Crystal & Space group & Theory & Lowest optical phonon at the zone centre (negative if imaginary) [cm⁻¹] \\
\hline
ordered InAs$_{0.8}$Sb$_{0.2}$ & I$\bar{4}$ & r²SCAN & 56.65 \\
MgCd3SeTe3 & P3m1 & PET-MAD-S 1.6 (machine-learned potential) & 20.49 \\